Q: What does PET-OMAD-S (machine-learned potential) give for In2SbBi [No. 11]?
A: The volume of the conventional unit cell (Z = 2) is 226.8 Å³ and the volume per atom is 28.35 Å³.